Simulation summary

Task: estimate the r²SCAN+U result for the (100) facet of FeNa2KO3 (Pnma) (terminated by half a layer of Na4O2 over KFeO).
Answer: surface energy 0.90 J m⁻²

Q: What does PET-OMat-S (machine-learned potential) give for the (10-11) facet of Yb5Si3 (P6_3/mcm) (slab thickness = 9.5 Å)?
A: The surface energy is 1.27 J m⁻².